At the HSE06 level, the Zr–In complex (Zr_Hf–In_Hf) in monoclinic HfO2 shows a binding energy (positive if they attract) (Fermi level at mid-gap) of 0.02 eV, a binding energy (positive if they attract) (Fermi level at the conduction band's bottom) of -0.09 eV and a binding energy (positive if they attract) (between neutral defects) of 0.01 eV. At the r2SCAN level, the vacancy–O complex (v_As–O_As) in ZB GaAs (remark: the host may rearrange around O_As–v_As(0); O_As–v_As can rearrange into a lower defect; v_As can rearrange into a lower defect) shows a binding energy (positive if they attract) (O_As(+1) + v_As(-1) → O_As–v_As(0)) of 1.13 eV. According to r2SCAN, the Ta–Sr complex (Ta_Hf–Sr_Hf) in hafnium zirconium oxide HfZrO4 (Pc, no. 7) (an ordered alloy) has a binding energy (positive if they attract) (Sr_Hf(-2) + Ta_Hf(+1) → Sr_Hf–Ta_Hf(-1)) of 0.45 eV, a binding energy (positive if they attract) (Sr_Hf(-2) + Ta_Hf(0) → Sr_Hf–Ta_Hf(-2)) of 0.11 eV and a binding energy (positive if they attract) (Sr_Hf(-2) + Ta_Hf(-1) → Sr_Hf–Ta_Hf(-3)) of -0.08 eV. According to PBE0, the Si–Ga complex (Si_Zr–Ga_Zr) in monoclinic ZrO2 (P21/c, no. 14) (remark: the host may rearrange around Ga_Zr–Si_Zr(+1); a level of Ga_Zr–Si_Zr may be missing) has a binding energy (positive if they attract) (Ga_Zr(0) + Si_Zr(+1) → Ga_Zr–Si_Zr(+1)) of 0.81 eV. According to HSE06, the Si–Ca complex (Si_Y–Ca_Y) in cubic Y2O3 (Ia-3, no. 206) has a binding energy (positive if they attract) (Ca_Y(-1) + Si_Y(+2) → Ca_Y–Si_Y(+1)) of 0.83 eV, a binding energy (positive if they attract) (Ca_Y(-1) + Si_Y(+1) → Ca_Y–Si_Y(0)) of 0.46 eV and a binding energy (positive if they attract) (Ca_Y(-1) + Si_Y(-1) → Ca_Y–Si_Y(-2)) of -0.18 eV. At the HSE06 level, the vacancy–Si complex (v_Ga–Si_Sb) in GaSb-I (remark: Si_Sb–v_Ga can rearrange into a lower defect) shows a binding energy (positive if they attract) (Fermi level at the valence band's top) of -0.05 eV, a binding energy (positive if they attract) (Fermi level at mid-gap) of -0.40 eV, a binding energy (positive if they attract) (Fermi level at the conduction band's bottom) of -0.98 eV and a binding energy (positive if they attract) (between neutral defects) of -0.05 eV. According to r2SCAN, P on C's site next to Si on C's site in 4H-SiC (P63mc) has a binding energy (positive if they attract) (P_C(+1) + Si_C(+1) → P_C–Si_C(+2)) of -0.24 eV and a binding energy (positive if they attract) (P_C(+1) + Si_C(0) → P_C–Si_C(+1)) of 0.00 eV. According to HSE06, the H–vacancy complex (H_i–v_Sn) in cassiterite (SnO2) (remark: the host may rearrange around v_Sn–H_i(0); v_Sn–H_i can rearrange into a lower defect; the host may rearrange around v_Sn(-1); v_Sn can rearrange into a lower defect) has a binding energy (positive if they attract) (v_Sn(-1) + H_i(+1) → v_Sn–H_i(0)) of 2.32 eV. At the HSE06 level, the S–N complex (S_O–N_O) in alpha-quartz SiO2 shows a binding energy (positive if they attract) (N_O(0) + S_O(+1) → N_O–S_O(+1)) of 1.80 eV, a binding energy (positive if they attract) (N_O(0) + S_O(0) → N_O–S_O(0)) of 0.20 eV and a binding energy (positive if they attract) (N_O(-1) + S_O(0) → N_O–S_O(-1)) of 0.22 eV. According to HSE06, the Li–Be complex (Li_Al–Be_Al) in wurtzite AlN (P63mc, no. 186) has a binding energy (positive if they attract) (Be_Al(0) + Li_Al(+1) → Be_Al–Li_Al(+1)) of 0.26 eV, a binding energy (positive if they attract) (Be_Al(0) + Li_Al(0) → Be_Al–Li_Al(0)) of 0.31 eV, a binding energy (positive if they attract) (Be_Al(-1) + Li_Al(0) → Be_Al–Li_Al(-1)) of 0.38 eV, a binding energy (positive if they attract) (Be_Al(-1) + Li_Al(-1) → Be_Al–Li_Al(-2)) of -0.11 eV and a binding energy (positive if they attract) (Be_Al(-1) + Li_Al(-2) → Be_Al–Li_Al(-3)) of -1.11 eV. At the HSE06 level, the O–Si complex (O_i–Si_Al) in α-Al2O3 (R-3c, no. 167) shows a binding energy (positive if they attract) (Si_Al(+1) + O_i(+1) → Si_Al–O_i(+2)) of -0.18 eV, a binding energy (positive if they attract) (Si_Al(+1) + O_i(0) → Si_Al–O_i(+1)) of 0.30 eV, a binding energy (positive if they attract) (Si_Al(+1) + O_i(-2) → Si_Al–O_i(-1)) of 0.97 eV and a binding energy (positive if they attract) (Si_Al(-1) + O_i(-2) → Si_Al–O_i(-3)) of 0.37 eV. According to HSE06, the F–W complex (F_i–W_In) in indium gallium zinc oxide InGaZnO4 (P2/m, no. 10) (an ordered alloy) (remark: F_i can rearrange into a lower defect) has a binding energy (positive if they attract) (Fermi level at the conduction band's bottom) of 0.80 eV and a binding energy (positive if they attract) (between neutral defects) of 2.88 eV. According to r2SCAN, the Li–Ge complex (Li_i–Ge_Si) in diamond cubic Si has a binding energy (positive if they attract) (Ge_Si(0) + Li_i(+1) → Ge_Si–Li_i(+1)) of 0.02 eV. At the HSE06 level, C on O's site next to Mo on In's site in bixbyite In2O3 (Ia-3) (remark: a level of C_O–Mo_In may be missing) shows a binding energy (positive if they attract) (Fermi level at the conduction band's bottom) of 2.01 eV and a binding energy (positive if they attract) (between neutral defects) of 2.01 eV. According to r2SCAN, the As–Al complex (As_Ge–Al_Ge) in diamond-cubic Ge (Fd-3m, no. 227) has a binding energy (positive if they attract) (Al_Ge(-1) + As_Ge(+1) → Al_Ge–As_Ge(0)) of 0.59 eV. According to HSE06, the vacancy–vacancy complex (v_O–v_La) in rhombohedral perovskite LaAlO3 has a binding energy (positive if they attract) (v_La(0) + v_O(+2) → v_La–v_O(+2)) of 0.40 eV, a binding energy (positive if they attract) (v_La(-1) + v_O(+2) → v_La–v_O(+1)) of 0.78 eV, a binding energy (positive if they attract) (v_La(-2) + v_O(+2) → v_La–v_O(0)) of 1.00 eV, a binding energy (positive if they attract) (v_La(-3) + v_O(+2) → v_La–v_O(-1)) of 1.27 eV, a binding energy (positive if they attract) (v_La(-3) + v_O(+1) → v_La–v_O(-2)) of 0.55 eV and a binding energy (positive if they attract) (v_La(-3) + v_O(0) → v_La–v_O(-3)) of -0.08 eV. At the r2SCAN level, B on Si's site next to P on Si's site in β-Si3N4 (P63/m) shows a binding energy (positive if they attract) (B_Si(0) + P_Si(+1) → B_Si–P_Si(+1)) of 0.23 eV, a binding energy (positive if they attract) (B_Si(-1) + P_Si(+1) → B_Si–P_Si(0)) of 0.71 eV and a binding energy (positive if they attract) (B_Si(-1) + P_Si(-1) → B_Si–P_Si(-2)) of -0.10 eV. According to PBE0, F on O's site next to interstitial O in β-Ga2O3 (C2/m) (remark: F_O–O_i(-1) has rearranged away from the named sites) has a binding energy (positive if they attract) (F_O(+1) + O_i(-2) → F_O–O_i(-1)) of 2.86 eV. According to r2SCAN, the vacancy–As complex (v_Ge–As_Ge) in rutile GeO2 (remark: As_Ge–v_Ge can rearrange into a lower defect; v_Ge can rearrange into a lower defect) has a binding energy (positive if they attract) (As_Ge(+1) + v_Ge(-3) → As_Ge–v_Ge(-2)) of 1.52 eV. At the PBE0 level, the Ti–N complex (Ti_Hf–N_O) in zircon-type HfSiO4 (remark: N_O–Ti_Hf(+5) may not be converged; the host may rearrange around N_O–Ti_Hf(+5); N_O(+5) may not be converged; the host may rearrange around N_O(+5)) shows a binding energy (positive if they attract) (N_O(+5) + Ti_Hf(0) → N_O–Ti_Hf(+5)) of 0.31 eV. At the r2SCAN level, the Cl–Cl complex (Cl_O–Cl_O) in cuprite (Cu2O) shows a binding energy (positive if they attract) (Cl_O(+1) + Cl_O(+1) → Cl_O–Cl_O(+2)) of 0.42 eV. At the r2SCAN level, the S–Ge complex (S_N–Ge_Ga) in wurtzite GaN shows a binding energy (positive if they attract) (Ge_Ga(+1) + S_N(+1) → Ge_Ga–S_N(+2)) of -0.74 eV. According to HSE06, the Mg–Mg complex (Mg_Ti–Mg_Ti) in anatase TiO2 (remark: the host may rearrange around Mg_Ti–Mg_Ti(0)) has a binding energy (positive if they attract) (between neutral defects) of 0.93 eV. According to HSE06, the Y–Ge complex (Y_La–Ge_La) in hexagonal La2O3 has a binding energy (positive if they attract) (Fermi level at the host's own trapped hole's level) of 0.04 eV, a binding energy (positive if they attract) (Fermi level at mid-gap) of 0.18 eV and a binding energy (positive if they attract) (between neutral defects) of 0.09 eV.